1. Cu2Au3Sn (Cmmm), in the unit cell of Cu2In3Sn: r2SCAN electronic density of states near the Fermi level (within about 0.2 eV) 0.314 states/eV per atom